Calculated properties

r²SCAN with HSE06 band edges predicts that a C substitutional on N (C_N) in CrSr2N3 in P-1 (2i position, fractional coordinates 0.31, 0.92, 0.49) has a 0–0 transition energy for hole capture starting from charge state -1 of 1.34 eV, a relaxation energy E_rel (hole capture, initial charge -1) of 0.36 eV, an average phonon energy ⟨ħω⟩ for hole trapping at a defect of charge -1 of 72 meV, a HR factor S, lower limit (h⁺ capture, charge state -1) of 5.0, a crossing-point barrier for nonradiative multiphonon hole capture by the center in charge state -1 of 0.68 eV and an emission peak energy for radiative hole capture in charge state -1 of 0.98 eV. r²SCAN with HSE06 band edges gives a Fe substitutional on Al (Fe_Al) in Al7Sr6O16F in I-42d (Wyck. 16e, frac. coords [0.02, 0.73, 0.39]) a zero-phonon transition energy for electron capture by the q = +1 defect of 3.80 eV, an E_rel (e⁻ capture at q = +1) of 1.44 eV, an avg. phonon energy (e⁻ capture at q = +1) of 82 meV, a peak emission energy Eem for electron capture at charge +1 (if radiative) of 2.36 eV and an emission FWHM at 300 K for electron capture in charge state +1 of 0.84 eV. r²SCAN+rVV10 with HSE06 band edges gives a Br substitutional on S (Br_S) in 2H-GaS a 0–0 transition energy for hole capture starting from charge state 0 of 1.68 eV, a relaxation energy E_rel (hole capture, initial charge 0) of 0.60 eV, an average phonon energy ⟨ħω⟩ for hole trapping at a defect of charge 0 of 21 meV, a HR factor S, lower limit (h⁺ capture, charge state 0) of 28.0, a crossing-point barrier for nonradiative multiphonon hole capture by the center in charge state 0 of 0.49 eV and an emission peak energy for radiative hole capture in charge state 0 of 1.08 eV. r²SCAN with HSE06 band edges predicts that Tb incorporated on the Cu sublattice in Cu₃NbSe₂S₂ in Cmm2, orthorhombic (on the 4c site with fractional coordinates (0.25, 0.25, 0.48)) (remark: further charges may be stable) has a zero-phonon transition energy for electron capture by the q = +2 defect of 1.42 eV, an E_rel (e⁻ capture at q = +2) of 0.14 eV, an avg. phonon energy (e⁻ capture at q = +2) of 23 meV, a lower bound on the Huang–Rhys factor S for electron capture in charge state +2 of 6.2, a classical barrier height Eb for radiationless electron capture at defect charge +2 of 2.82 eV and a peak emission energy Eem for electron capture at charge +2 (if radiative) of 1.28 eV. r²SCAN with HSE06 band edges gives a N substitutional on O (N_O) in YScO4 in Cm (Wyckoff position 2a (0.78, 0, 0.66)) a zero-phonon transition energy for electron capture by the q = 0 defect of 2.96 eV, an E_rel (e⁻ capture at q = 0) of 1.09 eV, an avg. phonon energy (e⁻ capture at q = 0) of 79 meV, a lower bound on the Huang–Rhys factor S for electron capture in charge state 0 of 13.9, a classical barrier height Eb for radiationless electron capture at defect charge 0 of 0.79 eV and a peak emission energy Eem for electron capture at charge 0 (if radiative) of 1.86 eV. r²SCAN with HSE06 band edges predicts that a Si vacancy (V_Si) in ZnBeSi2P4 in I-4 (on the 2b lattice site at 0, 0, 0.5) (remark: further charges may be stable) has a zero-phonon transition energy for electron capture by the q = +1 defect of 1.29 eV, an E_rel (e⁻ capture at q = +1) of 0.52 eV, an avg. phonon energy (e⁻ capture at q = +1) of 25 meV, a lower bound on the Huang–Rhys factor S for electron capture in charge state +1 of 20.6, a classical barrier height Eb for radiationless electron capture at defect charge +1 of 0.29 eV and a peak emission energy Eem for electron capture at charge +1 (if radiative) of 0.78 eV. r²SCAN+rVV10 with HSE06 band edges predicts that P on S's site in HfS3 in P21/m (site 2e at 0.03 0.25 0.83) has a 0–0 transition energy for hole capture starting from charge state -1 of 1.25 eV, a relaxation energy E_rel (hole capture, initial charge -1) of 0.28 eV, an average phonon energy ⟨ħω⟩ for hole trapping at a defect of charge -1 of 29 meV, a HR factor S, lower limit (h⁺ capture, charge state -1) of 9.4, a crossing-point barrier for nonradiative multiphonon hole capture by the center in charge state -1 of 0.87 eV and an emission peak energy for radiative hole capture in charge state -1 of 0.98 eV. r²SCAN with HSE06 band edges gives a Si self-interstitial (Si_i) in Ga2SiSe in I-42d a zero-phonon transition energy for electron capture by the q = +1 defect of 1.03 eV, an E_rel (e⁻ capture at q = +1) of 0.11 eV, a peak emission energy Eem for electron capture at charge +1 (if radiative) of 0.92 eV and an emission FWHM at 300 K for electron capture in charge state +1 of 0.18 eV. r²SCAN with HSE06 band edges gives a Ge vacancy (V_Ge) in chalcopyrite BeGeP2 (remark: further charges may be stable) a zero-phonon transition energy for electron capture by the q = +1 defect of 1.21 eV, an E_rel (e⁻ capture at q = +1) of 0.42 eV, an avg. phonon energy (e⁻ capture at q = +1) of 29 meV, a lower bound on the Huang–Rhys factor S for electron capture in charge state +1 of 14.6, a classical barrier height Eb for radiationless electron capture at defect charge +1 of 0.38 eV and a peak emission energy Eem for electron capture at charge +1 (if radiative) of 0.79 eV. r²SCAN+rVV10 with HSE06 band edges gives a vanadium substitutional on Zn in Al2ZnTe4 in I-4 (remark: further charges may be stable) a zero-phonon transition energy for electron capture by the q = +1 defect of 1.59 eV, an E_rel (e⁻ capture at q = +1) of 0.25 eV, an avg. phonon energy (e⁻ capture at q = +1) of 23 meV, a lower bound on the Huang–Rhys factor S for electron capture in charge state +1 of 10.8, a classical barrier height Eb for radiationless electron capture at defect charge +1 of 1.75 eV and a peak emission energy Eem for electron capture at charge +1 (if radiative) of 1.33 eV. r²SCAN with HSE06 band edges gives a F substitutional on O (F_O) in delafossite RhCuO2 in R-3m (remark: further charges may be stable) a 0–0 transition energy for hole capture starting from charge state -1 of 1.14 eV, a relaxation energy E_rel (hole capture, initial charge -1) of 0.01 eV, an emission peak energy for radiative hole capture in charge state -1 of 1.13 eV and an emission bandwidth at 300 K for hole capture by a center of charge -1 of 0.05 eV. r²SCAN with HSE06 band edges predicts that a Mg substitutional on Sc (Mg_Sc) in Sr6ScAlB6O18 in R-3 (remark: further charges may be stable) has a zero-phonon transition energy for electron capture by the q = 0 defect of 5.35 eV, an E_rel (e⁻ capture at q = 0) of 1.33 eV, an avg. phonon energy (e⁻ capture at q = 0) of 82 meV, a lower bound on the Huang–Rhys factor S for electron capture in charge state 0 of 16.2, a classical barrier height Eb for radiationless electron capture at defect charge 0 of 3.03 eV and a peak emission energy Eem for electron capture at charge 0 (if radiative) of 4.02 eV. r²SCAN with HSE06 band edges gives an O self-interstitial (O_i) in ZnMg2O3 in P-3m1 a 0–0 transition energy for hole capture starting from charge state -2 of 3.91 eV, a relaxation energy E_rel (hole capture, initial charge -2) of 1.74 eV, an average phonon energy ⟨ħω⟩ for hole trapping at a defect of charge -2 of 38 meV, a HR factor S, lower limit (h⁺ capture, charge state -2) of 45.4, a crossing-point barrier for nonradiative multiphonon hole capture by the center in charge state -2 of 0.68 eV and an emission peak energy for radiative hole capture in charge state -2 of 2.17 eV. r²SCAN with HSE06 band edges gives a N substitutional on O (N_O) in tetragonal VLaO4 a 0–0 transition energy for hole capture starting from charge state -1 of 2.30 eV, a relaxation energy E_rel (hole capture, initial charge -1) of 0.92 eV, an average phonon energy ⟨ħω⟩ for hole trapping at a defect of charge -1 of 70 meV, a HR factor S, lower limit (h⁺ capture, charge state -1) of 13.2, a crossing-point barrier for nonradiative multiphonon hole capture by the center in charge state -1 of 0.52 eV and an emission peak energy for radiative hole capture in charge state -1 of 1.38 eV. HSE06 predicts that an O vacancy (V_O) in Sc3YO6 in Ia-3 (remark: further charges may be stable) has a 0–0 transition energy for hole capture starting from charge state +1 of 3.35 eV, a relaxation energy E_rel (hole capture, initial charge +1) of 1.15 eV, an average phonon energy ⟨ħω⟩ for hole trapping at a defect of charge +1 of 55 meV, a HR factor S, lower limit (h⁺ capture, charge state +1) of 20.9, a crossing-point barrier for nonradiative multiphonon hole capture by the center in charge state +1 of 1.05 eV and an emission peak energy for radiative hole capture in charge state +1 of 2.20 eV. r²SCAN with HSE06 band edges gives Rb vacancy in RbZn2(BO3)Cl2 in R32 a zero-phonon transition energy for electron capture by the q = 0 defect of 4.32 eV, an E_rel (e⁻ capture at q = 0) of 1.62 eV, an avg. phonon energy (e⁻ capture at q = 0) of 54 meV, a classical barrier height Eb for radiationless electron capture at defect charge 0 of 1.13 eV, a peak emission energy Eem for electron capture at charge 0 (if radiative) of 2.70 eV and an emission FWHM at 300 K for electron capture in charge state 0 of 0.79 eV. r²SCAN with HSE06 band edges predicts that a Bi-on-Nd antisite (Bi_Nd) in Bi2NdO4I in P4/mmm (remark: further charges may be stable) has a zero-phonon transition energy for electron capture by the q = +1 defect of 1.80 eV, an E_rel (e⁻ capture at q = +1) of 0.59 eV, an avg. phonon energy (e⁻ capture at q = +1) of 61 meV, a lower bound on the Huang–Rhys factor S for electron capture in charge state +1 of 9.7, a classical barrier height Eb for radiationless electron capture at defect charge +1 of 0.62 eV and a peak emission energy Eem for electron capture at charge +1 (if radiative) of 1.21 eV. r²SCAN with HSE06 band edges predicts that an O substitutional on F (O_F) in Al6NaRb2F21 in C2 (Wyck. 4c, x/a = 0.03, y/b = 0.65, z/c = 0.29) (remark: By its imaginary polar vibration the perfect crystal would distort at 0 K, and these numbers are for the undistorted form) has a zero-phonon transition energy for electron capture by the q = 0 defect of 5.23 eV, an E_rel (e⁻ capture at q = 0) of 2.35 eV, an avg. phonon energy (e⁻ capture at q = 0) of 64 meV, a lower bound on the Huang–Rhys factor S for electron capture in charge state 0 of 36.9 and a peak emission energy Eem for electron capture at charge 0 (if radiative) of 2.89 eV. r²SCAN+rVV10 with HSE06 band edges predicts that interstitial Te in Mg3CdTe4 in P-43m has a zero-phonon transition energy for electron capture by the q = +2 defect of 2.05 eV, an E_rel (e⁻ capture at q = +2) of 1.16 eV, a peak emission energy Eem for electron capture at charge +2 (if radiative) of 0.89 eV and an emission FWHM at 300 K for electron capture in charge state +2 of 0.58 eV. DD-RSH-CAM predicts that a B substitutional on Mg (B_Mg) in MgO has a 0–0 transition energy for hole capture starting from charge state 0 of 7.20 eV, a relaxation energy E_rel (hole capture, initial charge 0) of 2.20 eV, an emission peak energy for radiative hole capture in charge state 0 of 5.00 eV and an emission bandwidth at 300 K for hole capture by a center of charge 0 of 1.08 eV. HSE06 predicts that a Mo self-interstitial (Mo_i) in Mo2ZrO8 in C2/m has a 0–0 transition energy for hole capture starting from charge state +4 of 2.24 eV, a relaxation energy E_rel (hole capture, initial charge +4) of 1.65 eV, an average phonon energy ⟨ħω⟩ for hole trapping at a defect of charge +4 of 60 meV, a HR factor S, lower limit (h⁺ capture, charge state +4) of 27.3 and a crossing-point barrier for nonradiative multiphonon hole capture by the center in charge state +4 of 0.05 eV. r²SCAN+rVV10 with HSE06 band edges predicts that Br on Se's site in SrAl2Se4 in Cccm (site 8l at 0.24 0.92 0) (remark: further charges may be stable) has a 0–0 transition energy for hole capture starting from charge state -1 of 2.77 eV, a relaxation energy E_rel (hole capture, initial charge -1) of 1.44 eV, an average phonon energy ⟨ħω⟩ for hole trapping at a defect of charge -1 of 23 meV, a HR factor S, lower limit (h⁺ capture, charge state -1) of 63.0, a crossing-point barrier for nonradiative multiphonon hole capture by the center in charge state -1 of 0.30 eV and an emission peak energy for radiative hole capture in charge state -1 of 1.32 eV. r²SCAN with HSE06 band edges gives a Ti self-interstitial (Ti_i) in Sr2TiO9P2 in Cc (remark: further charges may be stable) a 0–0 transition energy for hole capture starting from charge state +3 of 2.51 eV, a relaxation energy E_rel (hole capture, initial charge +3) of 1.04 eV, an average phonon energy ⟨ħω⟩ for hole trapping at a defect of charge +3 of 79 meV, a HR factor S, lower limit (h⁺ capture, charge state +3) of 13.1 and an emission peak energy for radiative hole capture in charge state +3 of 1.47 eV. r²SCAN+rVV10 with HSE06 band edges predicts that the H interstitial (H_i) in Nb4CsBr11 in Pmma has a zero-phonon transition energy for electron capture by the q = +1 defect of 0.92 eV, an E_rel (e⁻ capture at q = +1) of 0.15 eV, a peak emission energy Eem for electron capture at charge +1 (if radiative) of 0.77 eV and an emission FWHM at 300 K for electron capture in charge state +1 of 0.23 eV. r²SCAN with HSE06 band edges gives Be vacancy in Zn2BeO3 in Imm2 a zero-phonon transition energy for electron capture by the q = -1 defect of 1.73 eV, an E_rel (e⁻ capture at q = -1) of 0.67 eV, an avg. phonon energy (e⁻ capture at q = -1) of 57 meV, a lower bound on the Huang–Rhys factor S for electron capture in charge state -1 of 11.6, a classical barrier height Eb for radiationless electron capture at defect charge -1 of 0.42 eV and a peak emission energy Eem for electron capture at charge -1 (if radiative) of 1.06 eV. r²SCAN with HSE06 band edges predicts that Se on S's site in Mg2SeS in P3m1 (remark: Its formation energy is below zero at every Fermi level, so either the crystal takes up this defect in bulk, or a competing phase that would limit it isn't listed) has a zero-phonon transition energy for electron capture by the q = +1 defect of 3.53 eV, an E_rel (e⁻ capture at q = +1) of 1.39 eV, an avg. phonon energy (e⁻ capture at q = +1) of 19 meV, a lower bound on the Huang–Rhys factor S for electron capture in charge state +1 of 74.8, a classical barrier height Eb for radiationless electron capture at defect charge +1 of 0.82 eV and a peak emission energy Eem for electron capture at charge +1 (if radiative) of 2.14 eV. r²SCAN with HSE06 band edges gives a Eu substitutional on Bi (Eu_Bi) in GaBiTeO6 in P312 (remark: further charges may be stable; Its formation energy is below zero at every Fermi level, so either the crystal takes up this defect in bulk, or a competing phase that would limit it isn't listed) a 0–0 transition energy for hole capture starting from charge state -1 of 2.37 eV, a relaxation energy E_rel (hole capture, initial charge -1) of 0.43 eV, an average phonon energy ⟨ħω⟩ for hole trapping at a defect of charge -1 of 68 meV, a HR factor S, lower limit (h⁺ capture, charge state -1) of 6.4, a crossing-point barrier for nonradiative multiphonon hole capture by the center in charge state -1 of 2.16 eV and an emission peak energy for radiative hole capture in charge state -1 of 1.94 eV. HSE06 gives O vacancy in BaLu2O4 in Pnma (site 4c at 0.07 0.25 0.57) (remark: further charges may be stable) a 0–0 transition energy for hole capture starting from charge state +1 of 2.95 eV, a relaxation energy E_rel (hole capture, initial charge +1) of 0.89 eV, an average phonon energy ⟨ħω⟩ for hole trapping at a defect of charge +1 of 46 meV, a HR factor S, lower limit (h⁺ capture, charge state +1) of 19.4, a crossing-point barrier for nonradiative multiphonon hole capture by the center in charge state +1 of 1.19 eV and an emission peak energy for radiative hole capture in charge state +1 of 2.06 eV. r²SCAN with HSE06 band edges gives a Ca-on-Sn antisite (Ca_Sn) in SnCa6O8 in Fm-3m (remark: further charges may be stable) a zero-phonon transition energy for electron capture by the q = -1 defect of 2.90 eV, an E_rel (e⁻ capture at q = -1) of 0.88 eV, an avg. phonon energy (e⁻ capture at q = -1) of 51 meV, a lower bound on the Huang–Rhys factor S for electron capture in charge state -1 of 17.1, a classical barrier height Eb for radiationless electron capture at defect charge -1 of 1.17 eV and a peak emission energy Eem for electron capture at charge -1 (if radiative) of 2.02 eV. r²SCAN with HSE06 band edges gives a Zr-on-Ge antisite (Zr_Ge) in ZrK2Ge2O7 in C2/c a zero-phonon transition energy for electron capture by the q = +1 defect of 4.61 eV, an E_rel (e⁻ capture at q = +1) of 1.40 eV, an avg. phonon energy (e⁻ capture at q = +1) of 53 meV, a lower bound on the Huang–Rhys factor S for electron capture in charge state +1 of 26.4, a classical barrier height Eb for radiationless electron capture at defect charge +1 of 1.84 eV and a peak emission energy Eem for electron capture at charge +1 (if radiative) of 3.21 eV. r²SCAN with HSE06 band edges gives a P self-interstitial (P_i) in CuPt-ordered GaInP2 in R3m a zero-phonon transition energy for electron capture by the q = +1 defect of 0.90 eV and an E_rel (e⁻ capture at q = +1) of 0.92 eV. r²SCAN with HSE06 band edges gives As vacancy in Cd2Si2AsP3 in C2 a zero-phonon transition energy for electron capture by the q = 0 defect of 1.16 eV, an E_rel (e⁻ capture at q = 0) of 0.64 eV, an avg. phonon energy (e⁻ capture at q = 0) of 19 meV, a classical barrier height Eb for radiationless electron capture at defect charge 0 of 0.10 eV, a peak emission energy Eem for electron capture at charge 0 (if radiative) of 0.52 eV and an emission FWHM at 300 K for electron capture in charge state 0 of 0.44 eV.